When H in an interstitial position in Cu2ZnSiS4 (Pmn2_1) (Δμ at the growth limit of lowest defect ΔH_f) is calculated with r2SCAN with HSE06 band edges, the defect formation energy at the valence band maximum (q = +1) is 1.02 eV and the defect formation energy at the valence band maximum (q = -1) is 3.27 eV.